DFT results

Compound & Symmetry & Functional & Result \\
\hline
rhombohedral Sc$_2$TaWC$_4$ & R-3m, #166 & r2SCAN & enthalpy of formation -0.7 eV per atom \\
zinc-blende BeS & F-43m & r²SCAN, quasi-harmonic to first order & direction-averaged linear expansion coefficient α$_{L}$(300 K) computed with the r2SCAN functional 6.6 ppm/K; average linear thermal expansion coefficient from 300 to 1000 K calculated with r2SCAN 8.9 ppm/K; average Grüneisen parameter at room temperature (r2SCAN) 0.91; thermal pressure coefficient αK_T at room temperature calculated with r²SCAN 1.88 MPa/K \\